Computed values

YTiP [Pnma] was studied in r2SCAN meta-GGA, where its ρλ product along the least favorable axis equals 273 ×10⁻¹⁶ Ω m².

Within r2SCAN meta-GGA, Y2Ni3RhP4 [P-4m2] is found to have a ρλ product along the least favorable axis of 42.8 ×10⁻¹⁶ Ω m² and a transport spin polarization of 17 %.

MoFeCo₆ [#123] was studied in r2SCAN meta-GGA, where its ρλ product along the least favorable axis equals 10.6 ×10⁻¹⁶ Ω m² and its transport spin polarization equals -48 %.

Within r2SCAN meta-GGA, Nb4AuC3 [P63/mmc] is found to have a ρλ product along the least favorable axis of 26.4 ×10⁻¹⁶ Ω m².

Within r2SCAN meta-GGA, Ti₂Au₆Al [#136] is found to have a ρλ product along the least favorable axis of 22.1 ×10⁻¹⁶ Ω m².

Mg₂Pt₃Zn₂ [#12] was studied in r2SCAN meta-GGA, where its ρλ product along the least favorable axis equals 13.1 ×10⁻¹⁶ Ω m².

Mo₂NiRh₆ [#12] was studied in r2SCAN meta-GGA, where its ρλ product along the least favorable axis equals 12.5 ×10⁻¹⁶ Ω m².

Within r2SCAN meta-GGA, ordered Zr₀.₂Ti₀.₈Fe [#123] is found to have a ρλ product along the least favorable axis of 16.0 ×10⁻¹⁶ Ω m² and a transport spin polarization of 38 %.